Computed values

According to r²SCAN+U, monoclinic VO$_2$ (P2$_1$/c, no. 14) has a formation energy of a surface O vacancy of 2.87 eV. According to AMSET (on HSE06's bands), Ag$_2$CdGeTe$_4$ (I$\bar{4}$, no. 82) has an electron mobility in the photodiode of 1709.3 cm2/V·s and a hole mobility in the photodiode of 123.9 cm2/V·s. According to DFT-r2SCAN, Ti4Mo13Re3S32 (R3m) has a calculated electronic band gap of 0.14 eV. According to DFT-r2SCAN, ZrNbMn2 (P4/mmm) has an ω$_p$ of 4.76 eV, a square root of the mean-square Fermi velocity of 4.08 ×10⁵ m/s, a ρλ of 9.59 ×10⁻¹⁶ Ω m², a lowest Drude plasma frequency of 3.58 eV, a maximum plasma frequency of 5.25 eV and an electrical resistivity times electron mean free path (ρ·λ) for transport along the best axis of 8.09 ×10⁻¹⁶ Ω m². At the DFT-r2SCAN level, BaSrZn2F8 (I-4) (at 300 K) shows a phonon thermal conductivity of 1.2 W/m-K, a κ$_L$ (isotopically pure) of 1.2 W/m-K, a lattice thermal conductivity at a crystallite size of 100 nm of 1.1 W/m-K, a lattice thermal diffusivity (D$_{lat}$) of 0.51 mm²/s, an isochoric heat capacity Cv of 2.38 MJ/(m³ K) and a heat-capacity-weighted mean anharmonic linewidth relative to frequency (%) of 7.8. At the DFT-HSE06 level, K$_2$OsBr$_6$ (C2/m, no. 12) shows a calculated electronic band gap of 1.25 eV. At the DFT-r2SCAN level, GaSi$_5$ (P$\bar{6}$m2, no. 187) shows a volume per atom of 14.5 Å^3/atom. At the r²SCAN+rVV10 level, cubic BP (110)/trigonal HfS$_2$ (0001) shows a W$_{sep}$ of 0.29 J/m^2, a d$_{min}$ (film–substrate) of 3.46 Å and a dipole-induced potential shift at the interface of 0.04 eV. According to r²SCAN+U+rVV10, MoBr3 (P63/mcm) has a valence-band hole effective mass within the ab plane of 4.5 mₑ and a hole effective mass along c of 2.5 mₑ. At the DFT-r2SCAN level, CaIn$_5$O$_8$ (F$\bar{4}$3m, no. 216) shows a DOS(E$_F$) of 0.094 per eV per atom. According to DFT-r2SCAN, Pd$_6$Te(0001) surface (R$\bar{3}$m, no. 166) (top layer a half layer of Te, then Pd) has a surface energy per unit area of 1.00 J/m^2. According to r²SCAN with HSE06 band edges, Ge vacancy in Be2Ge2AsP3 (C2) (remark: further charges may be stable) has a transition level ε(+1/0) measured from the VBM of 0.24 eV and a transition level ε(+1/0) measured down from the CBM of 1.24 eV.